DFT results

Calculations on Al2 B2 O7 Sr1 [R32] with SevenNet-l3i5 (machine-learned potential) yield a volume of the conventional unit cell (hexagonal axes, Z = 3) of 515.7 Å³.
Calculations on In1 N5 Sc4 [C2/m] with PET-MAD-S 1.6 (machine-learned potential) yield a volume of the conventional unit cell (20 atoms) of 231.2 Å³ and a volume per atom of 11.56 Å³.
With PET-OMat-S (machine-learned potential), we obtain for Si2CGe [P3m1] a volume of the conventional unit cell (Z = 3) of 184.3 Å³ and a volume per atom of 15.36 Å³.
Calculations on C1 O1 Sc2 [R3̄m] with r2SCAN meta-GGA yield a volume of the conventional unit cell (hexagonal axes, 12 atoms) of 143.6 Å³ and a volume per atom of 11.97 Å³.
Calculations on Rh3Bi2Se2 [C2/m] with r2SCAN meta-GGA yield a volume of the conventional unit cell of 594.2 Å³ and a number of formula units Z of 4.
Calculations on In3 Ir4 Sn3 [P2/m] with PET-MAD-S 1.6 (machine-learned potential) yield a volume of the conventional unit cell of 194.6 Å³ and a number of atoms in the cell of 10.
Calculations on 3R-ZrCl₂ [R3m] with r2SCAN meta-GGA yield a volume of the conventional unit cell (hexagonal axes, Z = 3) of 202.7 Å³.
With HSE06 hybrid DFT, we obtain for Al1 C1 Hf2 [R3̄m] a volume of the conventional unit cell (hexagonal axes) of 199.3 Å³, a number of formula units Z of 3 and a volume per atom of 16.61 Å³.
With r2SCAN meta-GGA, we obtain for Cu7 O8 [Cmmm] a volume of the conventional unit cell (30 atoms) of 337.8 Å³ and a volume per atom of 11.26 Å³.
With DFT-LDA, we obtain for Cd1 Fe1 Rh1 Sc1 [F4̄3m] a volume of the conventional unit cell of 239.4 Å³ and a number of atoms in the cell of 16.
Calculations on Al1 Ta3 [P4/mmm] with r2SCAN+rVV10 yield a volume of the conventional unit cell (Z = 1) of 69.13 Å³.
Calculations on Cs1 In1 Te2 [I4/mcm] with r2SCAN+rVV10 yield a volume of the conventional unit cell (16 atoms) of 621.4 Å³.
Calculations on Co1 In1 Ni1 Sb1 [Pmma] with DFT (PBEsol) yield a volume of the conventional unit cell (8 atoms) of 133.8 Å³.
With HSEsol, we obtain for Y4HfZrN6 [C2/m] a volume of the conventional unit cell (24 atoms) of 314.9 Å³.
Calculations on face-centered cubic Pd with r2SCAN+SOC yield a volume of the conventional unit cell of 59.97 Å³ and a number of atoms in the cell of 4.
With r2SCAN meta-GGA, we obtain for C1 Ge3 Si4 [P4̄m2] a volume of the conventional unit cell (Z = 1) of 144.8 Å³.
With r2SCAN meta-GGA, we obtain for ZnCd5S5Se [P2] a volume of the conventional unit cell (Z = 1) of 298.0 Å³ and a volume per atom of 24.84 Å³.
With DFT (PBEsol), we obtain for Cu3 Lu1 P2 [P3̄m1] a volume of the conventional unit cell of 84.13 Å³ and a number of atoms in the cell of 6.
With DFT (PBEsol), we obtain for HfNb2Pd15Si3 [Cmmm] a volume of the conventional unit cell of 634.2 Å³ and a number of formula units Z of 2.
With DFT (PBEsol), we obtain for Ge3Se4 [Pbam] a volume of the conventional unit cell of 330.6 Å³ and a number of atoms in the cell of 14.
Calculations on PtSiSb [Pbca] with r2SCAN+rVV10 yield a volume of the conventional unit cell (Z = 8) of 464.6 Å³.
Calculations on As2 H1 K2 Ti2 [I4/mmm] with r2SCAN+rVV10 yield a volume of the conventional unit cell of 287.3 Å³ and a number of atoms in the cell of 14.
With r2SCAN+rVV10, we obtain for Pd1 Rb2 Se2 [Immm] a volume of the conventional unit cell of 288.3 Å³, a number of formula units Z of 2 and a volume per atom of 28.83 Å³.
With DFT (PBEsol), we obtain for Ga4 In1 Sb5 [I4̄] a volume of the conventional unit cell of 593.3 Å³ and a number of formula units Z of 2.
With r2SCAN meta-GGA, we obtain for Ga3 Ge1 Ni1 Y1 [I4mm] a volume of the conventional unit cell (24 atoms) of 415.9 Å³.
Calculations on Cd1 F6 Ni2 [P3̄1m] with r2SCAN+U yield a volume of the conventional unit cell of 111.7 Å³ and a number of atoms in the cell of 9.
With r2SCAN meta-GGA, we obtain for Al2 Ga3 Sc1 [P4mm] a volume of the conventional unit cell (Z = 4) of 399.8 Å³ and a volume per atom of 16.66 Å³.
With DFT (PBEsol), we obtain for Cu1 Ga1 S2 [P4/mmm] a volume of the conventional unit cell (4 atoms) of 61.78 Å³.
Calculations on wurtzite ZnS [P6₃mc] with DFT-LDA yield a volume of the conventional unit cell (4 atoms) of 74.33 Å³.
With SevenNet-0 (machine-learned potential), we obtain for Ag3 F3 O3 Se1 [R3] a volume of the conventional unit cell (hexagonal axes, Z = 3) of 449.0 Å³.
With r2SCAN+D4, we obtain for Na2 S6 Sn2 Zn1 [Fdd2] a volume of the conventional unit cell of 2236 Å³ and a number of atoms in the cell of 88.
Calculations on Ag1 O3 Ru1 [Pmmm] with BEEF-vdW yield a volume of the conventional unit cell (Z = 1) of 63.16 Å³.